Computed values

At the r2SCAN meta-GGA level, CaTi3N4 (space group R-3m) shows a density of 4.78 g cm⁻³, a decomposition energy (negative if stable) of 13 meV atom⁻¹, an atomization energy per atom of 6.19 eV/atom and a total DOS at the Fermi energy of 0.27 per eV per atom.